According to r²SCAN+rVV10, non-crystalline InSnSe (atomic ratio In:Sn:Se = 11:7:82) (remark: a learned potential made the glass) has a S_vib at T = 300 K of 5.28 k_B per atom and a zero-point energy (ZPE) of 23.7 meV/atom.
At the DFT (r2SCAN) level, In₆IrO₁₂ (space group R3̄) shows a Cv(50 K) of 68 J/(mol K), a Cv(100 K) of 165 J/(mol K), a Cv(200 K) of 300 J/(mol K), a Cv(298 K) of 372 J/(mol K), a Cv(600 K) of 443 J/(mol K) and a Cv(1000 K) of 462 J/(mol K).
According to DFT (r2SCAN), Ca₂Ru₅B₄ (space group Fmmm) has an E above hull of 34 meV/atom, a cohesion energy of 5.84 eV per atom, a D(EF) of 0.53 per eV per atom, a γ_band of 13.6 mJ/(mol K²) and a density of 6.87 g/cm^3.
At the harmonic phonons (r²SCAN+U, with PBEsol+U's Born charges) level, V3MoO6 (space group R3) shows a zero-point energy (r2SCAN+U) of 68.5 meV/atom, a vibrational contribution to the entropy at T = 298 K from r2SCAN with a Hubbard U correction of 167 J/(mol K) and a CV at 298 K (harmonic, r²SCAN+U) of 190 J/(mol K).
At the DFT (r2SCAN) level, ordered CuGaTe₀.₅S₁.₅ (space group C2) shows a Cv(50 K) of 28.4 J/(mol K), a Cv(100 K) of 57.2 J/(mol K), a Cv(200 K) of 83.6 J/(mol K), a Cv(298 K) of 91.6 J/(mol K), a Cv(600 K) of 97.6 J/(mol K) and a Cv(1000 K) of 98.8 J/(mol K).
At the PBEsol+DMFT level, Cr₃Ir (space group Pm3̄n) shows a Sommerfeld coefficient γ of 22.160 mJ/(mol K²).
At the PBEsol, harmonic, at constant volume level, Tc₂PdPt₈ (space group C2/m) (element: Pt) shows a harmonic lattice specific heat at 298 K computed with the PBEsol functional of 263 J/(mol K).
At the DFT (r2SCAN) level, Ta₃Nb₄Ni₆ (space group R3̄m) shows an E above hull of 2 meV/atom, a cohesion energy of 6.20 eV per atom, a D(EF) of 1.03 per eV per atom, a γ_band of 31.5 mJ/(mol K²), a density of 11.33 g/cm^3 and a formation enthalpy with spin-orbit coupling of -0.244 eV per atom.
At the DFT (r2SCAN) level, Ba3Cu2Sn4 (space group C2/m) shows an E above hull of 40 meV/atom, a cohesion energy of 3.56 eV per atom, a D(EF) of 0.61 per eV per atom, a γ_band of 12.87 mJ/(mol K²), a density of 5.85 g/cm^3 and a formation enthalpy with spin-orbit coupling of -0.571 eV per atom.
At the self-consistent phonons (a learned potential corrected by r²SCAN, on DFT's structure as the potential relaxed it when warm) level, Ti4Rh7Si6 (space group Im-3m) (temperature: 300) shows a vibrational entropy at 300 K from SCPH with an r2SCAN-corrected machine-learning potential of 450 J/(mol K), a temperature above which the structure is dynamically stable by SCPH with a machine-learning potential corrected to r2SCAN of 0.0 K and an anharmonicity score at 300 K for classical nuclei from SCPH with an r²SCAN-corrected ML potential of 0.19.
At the DFT (r2SCAN) level, Sc₃PtZn₃Si₂ (space group P6̄2m) shows an E above hull of 0.0 meV/atom, a cohesion energy of 4.31 eV per atom, a D(EF) of 0.37 per eV per atom, a γ_band of 7.92 mJ/(mol K²), a density of 6.39 g/cm^3 and a formation enthalpy with spin-orbit coupling of -0.807 eV per atom.
According to DFT (r2SCAN), Zr5Mn4Fe (space group P4/mmm) has an E above hull of 124 meV/atom, a cohesion energy of 4.61 eV per atom, a D(EF) of 0.95 per eV per atom, a γ_band of 22.4 mJ/(mol K²) and a density of 6.54 g/cm^3.
According to DFT (r2SCAN), Ni₃PtSi₂ (space group P4mm) has an E above hull of 30 meV/atom, a cohesion energy of 5.39 eV per atom, a D(EF) of 0.16 per eV per atom, a γ_band of 2.34 mJ/(mol K²), a density of 9.85 g/cm^3 and a formation enthalpy with spin-orbit coupling of -0.552 eV per atom.
According to PBEsol+DMFT, RhPt₅Cu₄ (space group P4/mmm) has a Sommerfeld coefficient γ of 32.15 mJ/(mol K²).
According to r²SCAN+rVV10, amorphous As36Se64 (remark: a learned potential made the glass) has a S_vib at T = 300 K of 5.10 k_B per atom and a zero-point energy (ZPE) of 25.9 meV/atom.
According to DFT (r2SCAN), Ni₂Pd₈Cu (space group C2/m) has an E above hull of 20 meV/atom, a cohesion energy of 4.20 eV per atom, a D(EF) of 0.72 per eV per atom, a γ_band of 18.7 mJ/(mol K²) and a density of 11.09 g/cm^3.